Calculations on monoclinic Ca2Ag3TaO6 [C2/m] (temperature: 300 K) with r²SCAN yield a lattice component of thermal conductivity (κl) of 7.8 W/(m K), an isotope-pure lattice thermal conductivity (LTC) of 7.8 W/(m K), a polycrystalline lattice thermal conductivity (100 nm grain size) of 4.5 W/(m K), a lattice contribution to the thermal diffusivity of 3.5 mm²/s, a CV/V of 2.21 MJ/(m³ K) and a heat-capacity-weighted anharmonic phonon linewidth as a percentage of frequency of 2.4. Calculations on monoclinic Pr(SO4)Cl [P2_1/c] (temperature: 300 K) with r²SCAN yield a lattice component of thermal conductivity (κl) of 1.1 W/(m K), an isotope-pure lattice thermal conductivity (LTC) of 1.1 W/(m K), a polycrystalline lattice thermal conductivity (100 nm grain size) of 0.96 W/(m K), a lattice contribution to the thermal diffusivity of 0.55 mm²/s and a CV/V of 1.92 MJ/(m³ K). Calculations on stannite Cu2BeSnS4 (temperature: 300 K) with r²SCAN yield a κL,a of 7.3 W/(m K), a κ_lat (b axis) of 7.3 W/(m K) and a κph ∥ c of 6.9 W/(m K). With r²SCAN+rVV10, we obtain for hexagonal Te2Se [P6_3mc] (temperature: 300 K) a lattice component of thermal conductivity (κl) of 1.9 W/(m K), an isotope-pure lattice thermal conductivity (LTC) of 1.9 W/(m K), a polycrystalline lattice thermal conductivity (100 nm grain size) of 1.5 W/(m K), a lattice contribution to the thermal diffusivity of 1.4 mm²/s, a CV/V of 1.33 MJ/(m³ K) and a heat-capacity-weighted anharmonic phonon linewidth as a percentage of frequency of 5.9. Calculations on hexagonal Ba3ZrIr2O9 [P6_3/mmc] (temperature: 300 K) with r²SCAN yield a lattice component of thermal conductivity (κl) of 4.6 W/(m K), an isotope-pure lattice thermal conductivity (LTC) of 4.7 W/(m K), a polycrystalline lattice thermal conductivity (100 nm grain size) of 3.2 W/(m K), a lattice contribution to the thermal diffusivity of 1.9 mm²/s, a CV/V of 2.41 MJ/(m³ K) and a heat-capacity-weighted anharmonic phonon linewidth as a percentage of frequency of 1.4. With r²SCAN, we obtain for tetragonal CuAlGeSe4 [I-4] (temperature: 300 K) a κL,a of 6.7 W/(m K), a κ_lat (b axis) of 6.7 W/(m K) and a κph ∥ c of 7.5 W/(m K). Calculations on Cd3(BO3)2 [Pnnm] (at 300 K) with r²SCAN yield a κL,a of 3.6 W/(m K), a κ_lat (b axis) of 3.7 W/(m K) and a κph ∥ c of 3.1 W/(m K). Calculations on SrCaN2 [C2/m] (at 300 K) with r²SCAN yield a lattice component of thermal conductivity (κl) of 5.2 W/(m K), an isotope-pure lattice thermal conductivity (LTC) of 5.2 W/(m K), a polycrystalline lattice thermal conductivity (100 nm grain size) of 3.7 W/(m K), a lattice contribution to the thermal diffusivity of 2.9 mm²/s and a CV/V of 1.77 MJ/(m³ K). Calculations on trigonal WSeS [P-3m1] (temperature: 300 K) with r²SCAN+rVV10 yield a κL,a of 81 W/(m K), a κ_lat (b axis) of 81 W/(m K) and a κph ∥ c of 2.4 W/(m K). Calculations on monoclinic Fe6Ga5 [C2/m] (temperature: 300 K) with r²SCAN (remark: metallic, and in good metals electrons carry most of the heat; the lattice part leaves out scattering by electrons, so may be too high) yield a lattice component of thermal conductivity (κl) of 2.3 W/(m K), an isotope-pure lattice thermal conductivity (LTC) of 2.3 W/(m K), a polycrystalline lattice thermal conductivity (100 nm grain size) of 1.9 W/(m K), a lattice contribution to the thermal diffusivity of 0.78 mm²/s, a CV/V of 2.94 MJ/(m³ K) and a heat-capacity-weighted anharmonic phonon linewidth as a percentage of frequency of 2.3. With r²SCAN+rVV10, we obtain for trigonal WMoSeS3 [P3m1] (temperature: 600 K) a κL,a of 53 W/(m K), a κ_lat (b axis) of 53 W/(m K) and a κph ∥ c of 0.69 W/(m K). With r²SCAN, we obtain for Bi2W2O9 [Pbcn] (at 600 K) a lattice component of thermal conductivity (κl) of 1.5 W/(m K), an isotope-pure lattice thermal conductivity (LTC) of 1.5 W/(m K), a polycrystalline lattice thermal conductivity (100 nm grain size) of 1.5 W/(m K), a lattice contribution to the thermal diffusivity of 0.53 mm²/s, a CV/V of 2.81 MJ/(m³ K) and a heat-capacity-weighted anharmonic phonon linewidth as a percentage of frequency of 7.5. Calculations on tetragonal KNaNdNbO5 [P4/nmm] (temperature: 300 K) with r²SCAN yield a lattice component of thermal conductivity (κl) of 2.8 W/(m K), an isotope-pure lattice thermal conductivity (LTC) of 2.9 W/(m K), a polycrystalline lattice thermal conductivity (100 nm grain size) of 2.1 W/(m K), a lattice contribution to the thermal diffusivity of 1.3 mm²/s, a CV/V of 2.23 MJ/(m³ K) and a heat-capacity-weighted anharmonic phonon linewidth as a percentage of frequency of 4.3. With r²SCAN+rVV10, we obtain for orthorhombic CsTbCdSe3 [Cmcm] (temperature: 300 K) a lattice component of thermal conductivity (κl) of 1.3 W/(m K), an isotope-pure lattice thermal conductivity (LTC) of 1.3 W/(m K), a polycrystalline lattice thermal conductivity (100 nm grain size) of 1.1 W/(m K), a lattice contribution to the thermal diffusivity of 1.0 mm²/s, a CV/V of 1.29 MJ/(m³ K) and a heat-capacity-weighted anharmonic phonon linewidth as a percentage of frequency of 1.9. With r²SCAN+rVV10, we obtain for trigonal Sr3Te2Se [P-3m1] (temperature: 600 K) a lattice component of thermal conductivity (κl) of 3.0 W/(m K), an isotope-pure lattice thermal conductivity (LTC) of 3.0 W/(m K), a polycrystalline lattice thermal conductivity (100 nm grain size) of 2.4 W/(m K), a lattice contribution to the thermal diffusivity of 2.5 mm²/s, a CV/V of 1.19 MJ/(m³ K) and a heat-capacity-weighted anharmonic phonon linewidth as a percentage of frequency of 2.3. With r²SCAN, we obtain for stillwellite-type BaBPO5 (temperature: 300 K) a lattice component of thermal conductivity (κl) of 2.6 W/(m K), an isotope-pure lattice thermal conductivity (LTC) of 2.7 W/(m K), a polycrystalline lattice thermal conductivity (100 nm grain size) of 2.1 W/(m K), a lattice contribution to the thermal diffusivity of 1.3 mm²/s, a CV/V of 1.99 MJ/(m³ K) and a heat-capacity-weighted anharmonic phonon linewidth as a percentage of frequency of 2.2. Calculations on Na2Cu2Si4O11 [P-1] (at 300 K) with r²SCAN yield a κL,a of 4.1 W/(m K), a κ_lat (b axis) of 2.9 W/(m K) and a κph ∥ c of 1.8 W/(m K). With r²SCAN, we obtain for orthorhombic Cu2CdSiS4 [Pmn2_1] (temperature: 300 K) a lattice component of thermal conductivity (κl) of 3.8 W/(m K), an isotope-pure lattice thermal conductivity (LTC) of 3.9 W/(m K), a polycrystalline lattice thermal conductivity (100 nm grain size) of 1.7 W/(m K), a lattice contribution to the thermal diffusivity of 2.0 mm²/s, a CV/V of 1.92 MJ/(m³ K) and a heat-capacity-weighted anharmonic phonon linewidth as a percentage of frequency of 3.0. With r²SCAN, we obtain for tetragonal NdBi2O4I [P4/mmm] (temperature: 600 K) a lattice component of thermal conductivity (κl) of 2.5 W/(m K), an isotope-pure lattice thermal conductivity (LTC) of 2.5 W/(m K), a polycrystalline lattice thermal conductivity (100 nm grain size) of 2.2 W/(m K), a lattice contribution to the thermal diffusivity of 1.2 mm²/s, a CV/V of 2.07 MJ/(m³ K) and a heat-capacity-weighted anharmonic phonon linewidth as a percentage of frequency of 7.3. With r²SCAN+rVV10, we obtain for Pd3V2S8 [P-3m1] (at 300 K) a lattice component of thermal conductivity (κl) of 2.6 W/(m K), an isotope-pure lattice thermal conductivity (LTC) of 2.6 W/(m K), a polycrystalline lattice thermal conductivity (100 nm grain size) of 1.7 W/(m K), a lattice contribution to the thermal diffusivity of 1.6 mm²/s, a CV/V of 1.63 MJ/(m³ K) and a heat-capacity-weighted anharmonic phonon linewidth as a percentage of frequency of 0.89. With r²SCAN+rVV10, we obtain for monoclinic Ba3Mg2As4 [C2/m] (temperature: 300 K) a lattice component of thermal conductivity (κl) of 2.3 W/(m K), an isotope-pure lattice thermal conductivity (LTC) of 2.4 W/(m K), a polycrystalline lattice thermal conductivity (100 nm grain size) of 1.7 W/(m K), a lattice contribution to the thermal diffusivity of 1.7 mm²/s, a CV/V of 1.35 MJ/(m³ K) and a heat-capacity-weighted anharmonic phonon linewidth as a percentage of frequency of 1.5. Calculations on trigonal Ca3Mg2Cu2As4 [P-3m1] (temperature: 600 K) with r²SCAN yield a κL,a of 2.4 W/(m K), a κ_lat (b axis) of 2.4 W/(m K) and a κph ∥ c of 1.3 W/(m K). With r²SCAN, we obtain for CuUO4 [P21/c] (at 300 K) a lattice component of thermal conductivity (κl) of 7.9 W/(m K), an isotope-pure lattice thermal conductivity (LTC) of 7.9 W/(m K), a polycrystalline lattice thermal conductivity (100 nm grain size) of 5.3 W/(m K), a lattice contribution to the thermal diffusivity of 3.1 mm²/s, a CV/V of 2.55 MJ/(m³ K) and a heat-capacity-weighted anharmonic phonon linewidth as a percentage of frequency of 1.8. With r²SCAN+U, we obtain for trigonal MnSnTeO6 [P-31c] (temperature: 300 K) a lattice component of thermal conductivity (κl) of 7.8 W/(m K), an isotope-pure lattice thermal conductivity (LTC) of 7.9 W/(m K), a polycrystalline lattice thermal conductivity (100 nm grain size) of 5.0 W/(m K), a lattice contribution to the thermal diffusivity of 3.1 mm²/s, a CV/V of 2.51 MJ/(m³ K) and a heat-capacity-weighted anharmonic phonon linewidth as a percentage of frequency of 1.3. Calculations on tetragonal Sr4CaF10 [I4/m] (temperature: 300 K) with r²SCAN yield a κL,a of 4.8 W/(m K), a κ_lat (b axis) of 4.8 W/(m K) and a κph ∥ c of 5.2 W/(m K). With r²SCAN+U, we obtain for Mn(CO3)2 [P21/c] (at 300 K) a lattice component of thermal conductivity (κl) of 9.7 W/(m K), an isotope-pure lattice thermal conductivity (LTC) of 9.7 W/(m K), a polycrystalline lattice thermal conductivity (100 nm grain size) of 6.6 W/(m K), a lattice contribution to the thermal diffusivity of 4.1 mm²/s, a CV/V of 2.36 MJ/(m³ K) and a heat-capacity-weighted anharmonic phonon linewidth as a percentage of frequency of 1.3. Calculations on cubic CaY2O4 [Fd-3m] (temperature: 600 K) with r²SCAN yield a lattice component of thermal conductivity (κl) of 7.7 W/(m K), an isotope-pure lattice thermal conductivity (LTC) of 7.7 W/(m K), a polycrystalline lattice thermal conductivity (100 nm grain size) of 4.6 W/(m K), a lattice contribution to the thermal diffusivity of 3.1 mm²/s, a CV/V of 2.49 MJ/(m³ K) and a heat-capacity-weighted anharmonic phonon linewidth as a percentage of frequency of 3.0. Calculations on CuSbS3 [R-3] (at 600 K) with r²SCAN+rVV10 yield a lattice component of thermal conductivity (κl) of 5.6 W/(m K), an isotope-pure lattice thermal conductivity (LTC) of 5.6 W/(m K), a polycrystalline lattice thermal conductivity (100 nm grain size) of 3.3 W/(m K), a lattice contribution to the thermal diffusivity of 2.9 mm²/s, a CV/V of 1.95 MJ/(m³ K) and a heat-capacity-weighted anharmonic phonon linewidth as a percentage of frequency of 3.2. Calculations on orthorhombic Rb2TeSe2 [Cmc2_1] (temperature: 300 K) with r²SCAN+rVV10 yield a lattice component of thermal conductivity (κl) of 0.65 W/(m K), an isotope-pure lattice thermal conductivity (LTC) of 0.65 W/(m K), a polycrystalline lattice thermal conductivity (100 nm grain size) of 0.56 W/(m K), a lattice contribution to the thermal diffusivity of 0.55 mm²/s, a CV/V of 1.18 MJ/(m³ K) and a heat-capacity-weighted anharmonic phonon linewidth as a percentage of frequency of 3.6. Calculations on orthorhombic Mg3CdO4 [Cmmm] (temperature: 300 K) with r²SCAN yield a κL,a of 8.4 W/(m K), a κ_lat (b axis) of 7.3 W/(m K) and a κph ∥ c of 11 W/(m K). With r²SCAN, we obtain for orthorhombic SrSF [Cmce] (temperature: 300 K) a κL,a of 3.0 W/(m K), a κ_lat (b axis) of 3.9 W/(m K) and a κph ∥ c of 4.0 W/(m K). Calculations on trigonal Nb3SeBr7 [P3m1] (temperature: 300 K) with r²SCAN+rVV10 yield a κL,a of 5.4 W/(m K), a κ_lat (b axis) of 5.4 W/(m K) and a κph ∥ c of 1.1 W/(m K).